1. NbPdSi [Pnma]: r²SCAN unit-cell volume 180.7 Å³, number of atoms in the cell 12
2. Fe3VO6 [R-3]: PBE+U unit-cell volume (hexagonal axes, 60 atoms) 627.0 Å³
3. Mg2Fe3GeSi2N8 [P1]: r²SCAN unit-cell volume 176.6 Å³, number of formula units Z 1
4. rock salt hafnium mononitride [Fm-3m]: SG4 unit-cell volume (8 atoms) 90.45 Å³